Simulation summary

| crystal | symmetry | functional | remark | result |
|---|---|---|---|---|
| Al<sub>2</sub>CuNSe<sub>2</sub> | I-4m2, no. 119 | r2SCAN | - | unit cell volume 204.5 Å³; number of formula units Z 2 |
| SrSi2 | P4132 | revTPSS | - | unit cell volume (Z = 4) 277.7 Å³ |
| Cu<sub>3</sub>Y<sub>3</sub>O<sub>8</sub> | P2<sub>1</sub>, no. 4 | r2SCAN | - | unit-cell volume 374.1 Å³; number of atoms in the cell 28 |
| BeTe | F-43m | PET-MAD-S 1.6 (machine-learned potential) | - | cell volume V 181.3 Å³; number of atoms in the cell 8 |
| Heusler TiCo2Sn | Fm-3m | optB88-vdW | - | cell volume (16 atoms) 225.5 Å³; volume per atom 14.10 Å³ |
| MnAlSi | I4/mmm | PET-OMat-S (machine-learned potential) | - | unit cell volume (Z = 4) 164.0 Å³ |
| Sb<sub>2</sub>CoFeO<sub>6</sub> | R3, no. 146 | PET-OMat-S (machine-learned potential) | - | volume of the conventional unit cell (hexagonal axes, 30 atoms) 368.2 Å³; volume per atom 12.27 Å³ |
| BP | P-6m2, no. 187 | LDA | - | unit cell volume (Z = 2) 61.92 Å³ |
| Mo<sub>2</sub>W<sub>2</sub>S<sub>7</sub>Se | Pm, no. 6 | PBE+D3(BJ) | - | conventional cell volume (12 atoms) 212.3 Å³ |
| HfZr2SnO8 | P-42m | r2SCAN | - | volume of the conventional unit cell 133.9 Å³; number of atoms in the cell 12; volume per atom 11.15 Å³ |
| SrBiI | P4/nmm | r2SCAN+rVV10 | - | cell volume 210.4 Å³; number of formula units Z 2; volume per atom 35.07 Å³ |
| CuBi2CrO6 | C2/m | PBEsol | doubtful | unit cell volume (20 atoms) 240.1 Å³ |
| TiSiO<sub>4</sub> | I-4m2, no. 119 | PBEsol+U | - | unit cell volume (Z = 2) 121.7 Å³; volume per atom 10.14 Å³ |
| Tl<sub>4</sub>CsBrF<sub>4</sub> | P2/m, no. 10 | PBEsol | - | unit cell volume 246.8 Å³; number of atoms in the cell 10; volume per atom 24.68 Å³ |
| HgCd<sub>2</sub>Ca<sub>3</sub> | P-3m1, no. 164 | LDA | - | unit cell volume 150.3 Å³; number of atoms in the cell 6 |
| Nb<sub>2</sub>Ti<sub>2</sub>CN | P3m1, no. 156 | MS1 | - | volume of the conventional unit cell 79.88 Å³; number of formula units Z 1; volume per atom 13.31 Å³ |